Within r²SCAN, Li2MnOS (Imma) is found to have a unit cell volume (Z = 4) of 245.6 Å³.
Within r²SCAN, Li3CdIr4Rh4Al4 (P-43m) is found to have a unit cell volume (16 atoms) of 213.4 Å³.
AgAl8Ir2Ni (C222) was studied in MACE-MPA-0 (machine-learned potential), where its cell volume (24 atoms) equals 377.8 Å³.
CsAuTeSe2 (C2/c) was studied in HSE12, where its unit cell volume equals 748.6 Å³ and its number of atoms in the cell equals 20.